r²SCAN+SOC predicts that tetragonal Al2 Rh1 Ta1 [P4/mmm] has a unit cell volume of 59.33 Å³ and a number of formula units Z of 1.
MACE-MPA-0 (machine-learned potential) gives orthorhombic H1 Li1 Lu2 O3 [Immm] a unit cell volume (14 atoms) of 138.3 Å³.
N12 predicts that Mn2CuGe [P4/mmm] has a unit cell volume of 48.50 Å³ and a number of atoms in the cell of 4.
r²SCAN+rVV10 gives triclinic Se5 Ti2 [P-1] a unit cell volume of 618.0 Å³, a number of atoms in the cell of 28 and a volume per atom of 22.07 Å³.
PET-OMAD-S (machine-learned potential) predicts that orthorhombic C1 N1 Nb2 [Pmmn] has a unit cell volume of 86.64 Å³ and a number of formula units Z of 2.
PET-OMAD-S (machine-learned potential) gives rhombohedral C2 Si1 Ta1 [R3m] a unit cell volume (hexagonal axes) of 146.4 Å³ and a number of formula units Z of 3.
DFT (PBE) gives orthorhombic Ga2 In2 Sr1 [Imm2] a unit cell volume of 261.4 Å³ and a number of atoms in the cell of 10.
WC predicts that tetragonal Co2 Fe1 Mn1 [P4mm] (remark: doubtful) has a unit cell volume of 41.83 Å³, a number of formula units Z of 1 and a volume per atom of 10.46 Å³.